compound & space group & theory & result \\
\hline
intermetallic CrPd14Cu & No. 123 & DFT (r2SCAN) & unit-cell volume 234.9 Å³; number of formula units Z 1 \\
pyrite-type N2Pd & - & DFT (r2SCAN) & volume of the conventional unit cell (12 atoms) 127.5 Å³ \\
intermetallic YCo3Cu2 & No. 191 & DFT (r2SCAN) & conventional cell volume (Z = 1) 84.48 Å³; volume per atom 14.08 Å³ \\
intermetallic FeBe12 & No. 139 & DFT (r2SCAN) & volume of the conventional unit cell 211.4 Å³; number of atoms in the cell 26 \\